Task: estimate the PET-OMAD-S (machine-learned potential) result for Ag2SnAsS4 (No. 1).
Answer: cell volume (8 atoms) 155.6 Å³

Task: estimate the HSE result for Hg4S2SeTe (No. 160).
Answer: cell volume (hexagonal axes) 697.4 Å³ and number of formula units Z 3

Q: What does PBEsol+D3(BJ) give for MgCd3Hg2Zn2Te8 (No. 5)?
A: The cell volume (32 atoms) is 993.4 Å³ and the volume per atom is 31.04 Å³.

Q: What does r²SCAN+rVV10 give for the niobium vanadium oxide NbVO5 (No. 14)?
A: The cell volume is 885.4 Å³ and the number of atoms in the cell is 56.